DFT results

compound  space group  system  method  remark  result
ScAg2  I4/mmm  -  r²SCAN  -  mean interband ε2 from 800 to 2500 nm 15
trigonal ordered W0.75Mo0.25Se0.5S1.5  P3m1, #156  -  r2SCAN+rVV10  -  bulk over shear modulus 1.40; longitudinal sound speed 3.91 km/s; transverse sound speed 2.37 km/s; mean sound speed 2.62 km/s; Debye temperature 293 K; minimum lattice thermal conductivity 0.68 W/(m K)
tetragonal NiPt2Ti  P4/mmm, #123  -  r²SCAN  -  colour CIELAB (L*) 84; colour CIELAB (a*) -1; colour CIELAB (b*) -4; colour CIELAB (C*) 4
GdSiTe3  R-3  -  r2SCAN+rVV10  -  field gradient Vzz (Gd) -3.09 ×10²¹ V/m²; field gradient's asymmetry (Gd) 0.01; quadrupole coupling size (Gd) 94.9 MHz; highest NQR line (Gd) 47.5 MHz; field gradient Vzz (Si) -2.88 ×10²¹ V/m²; field gradient's asymmetry (Si) 0.00
Cs2AuNbS4  Fddd  -  r2SCAN+rVV10  -  electron mass (along b) 2.0 m_e; electron mass (along c) 2.0 m_e; electron mass (along a) 2.1 m_e
monoclinic O2Zr  -  N–Si complex (N_{O}–Si_{Zr})  r²SCAN  -  metastable transition level above valence band (+2/+1) 1.47 eV; metastable transition level above valence band (+1/0) 1.73 eV; metastable transition level above valence band (0/-1) 1.27 eV
tetragonal BeP4Si2Zn  I-4, #82  -  r²SCAN  -  hole Frohlich coupling 0.175; hole polaron binding 10 meV; mean longitudinal polar phonon 59 meV
monoclinic Se3Zr  P21/m, #11  substitutional N impurity at the Se site (N_{Se}), Wyckoff position 2e (0.61, 0.25, 0.83), at the chemical potential limit most favorable to the defect  r2SCAN+rVV10 with HSE06 band edges  -  formation energy with Fermi level at valence band top (charge +1) 2.84 eV; formation energy with Fermi level at valence band top (charge 0) 2.77 eV; formation energy with Fermi level at valence band top (charge -1) 3.17 eV
monoclinic F4LiMn  P21/c, #14  -  r2SCAN+U  -  hole mass (at 9° from c) 1.6 m_e; hole mass (along b) 3.4 m_e; hole mass (at 9° from the normal to the bc plane) 9.0 m_e
orthorhombic BCuTi  Cmcm, #63  -  PBEsol  -  density of states within about 0.2 eV of the Fermi level 0.348 states/eV per atom
orthorhombic CoIrNbRh  Pmmm, #47  -  r²SCAN  -  resistivity times mean free path along worst axis 19.2 ×10⁻¹⁶ Ω m²
orthorhombic AsCuK2  Cmcm, #63  p-type carriers  HSE06 + SOC  -  highest power factor over relaxation time (300 K) 9.1 ×10¹⁰ W/(m K² s); highest power factor over relaxation time (600 K) 19 ×10¹⁰ W/(m K² s); highest power factor over relaxation time (900 K) 26 ×10¹⁰ W/(m K² s)
rhombohedral Ca3Cu2Ni7  R-3m, #166  -  r2SCAN + SOC  -  spin magnetisation 0.10 T
hexagonal N5Ta2VZr2  P-6m2, #187  -  PBEsol  -  lowest optical phonon at the zone centre (negative if imaginary) 76.15 cm⁻¹; resistivity from phonons at 300 K (in the basal plane) 26.04 μΩ cm; resistivity from phonons at 300 K (along c) 117.8 μΩ cm; electron-phonon coupling constant λ 0.356; electrons' mean free path at 300 K 5.214 nm
monoclinic Bi3BrSe4  C2/m, #12  (201) facet  r2SCAN+rVV10  -  surface ionization energy 5.61 eV
Zr4PdZn  I422  -  r²SCAN  -  reflectance (450 nm) 52 %; reflectance (550 nm) 58 %; reflectance (633 nm) 62 %; reflectance (650 nm) 63 %
tetragonal AgIn3Ti4  I4/mmm, #139  -  r²SCAN  -  formation energy -0.22 eV/atom
trigonal CoNi3Pt2  P3m1, #156  -  EAM (force field)  without LO-TO splitting  highest zone-center phonon frequency 300 cm-1
monoclinic Cu3O6S  P21, #4  -  r2SCAN+U  -  electrons per atom (filled shells, Cu 3d) 9.2; band centre from the valence band top (filled shells, Cu 3d) -3.55 eV; electrons per atom (filled shells, S 3p) 1.2; band centre from the valence band top (filled shells, S 3p) -7.60 eV; electrons per atom (filled shells, O 2p) 5.0; band centre from the valence band top (filled shells, O 2p) -3.92 eV
cubic PdRh2S4  Fd-3m, #227  -  r²SCAN  -  elastic constant (C11) 136 GPa; elastic constant (C12) 123 GPa; elastic constant (C44) 30.9 GPa
PrCoSb2  P4/nmm  -  r²SCAN  -  sizes of spin moments without 4f moments (with spin-orbit coupling, Co) 1.42 μB
tetragonal AlNaTe2  I4/mcm, #140  -  HSE06  -  calculated least direct gap 2.04 eV; calculated band gap with spin-orbit coupling 1.92 eV; calculated least direct gap with spin-orbit coupling 2.03 eV
MgY2HfO6  R-3  -  PBEsol  -  calculated smallest direct gap 4.541 eV
orthorhombic H4KP  Cmcm, #63  -  r²SCAN  -  formation energy -0.20 eV/atom
GeSiS3  P21/c  -  r2SCAN+rVV10  -  mean electron effective mass 0.62 m_e
tetragonal Cd2NbRh3  P4/mmm, #123  -  HSE06  without LO-TO splitting  highest zone-center phonon frequency 224 cm-1
monoclinic N3ReYb  C2/c, #15  -  r²SCAN  -  energy above hull 0.0 meV/atom; cohesive energy 5.58 eV/atom; density 8.98 g/cm³; formation energy with spin-orbit coupling -0.790 eV/atom
monoclinic K4Mo2O6S2·3H2O  C2/c, #15  -  r²SCAN  -  formation energy -1.63 eV/atom
monoclinic BGaH3NaO10P2  C2/c, #15  p-type carriers  r2SCAN + SOC  The holes are so heavy that they may hop rather than move in bands, which the calculation assumes  Seebeck coefficient at 900 K (doping 1e+18 per cm³) 876 μV/K; Seebeck coefficient at 900 K (doping 1e+19 per cm³) 678 μV/K; Seebeck coefficient at 900 K (doping 1e+20 per cm³) 480 μV/K; Seebeck coefficient at 900 K (doping 1e+21 per cm³) 281 μV/K
tetragonal Ca2GaNi7P3  I-4m2, #119  -  r²SCAN  -  interband ε2 (0.5 eV) 36; interband ε2 (0.75 eV) 39; interband ε2 (1 eV) 38; interband ε2 (1.25 eV) 27; interband ε2 (1.5 eV) 21; interband ε2 (2 eV) 15
LaPd4Sn12  Im-3  -  r²SCAN  -  shear modulus 17.5 GPa; Young's modulus 48.8 GPa; Poisson ratio 0.40; density 7.83 g/cm³; hydrostatic bulk modulus 79.7 GPa; universal anisotropy index 0.93
CaZrIrO6  P-31c  -  r²SCAN  -  mean electron effective mass 5.40 m_e